r²SCAN+DMFT at 600 K with a fixed double counting predicts that Ni3Pt4 (space group I4/mmm) (double counting: fixed, bands: r2scan, kelvin: 600) has an electronic heat capacity coefficient by DMFT of 42.7 mJ/(mol K²).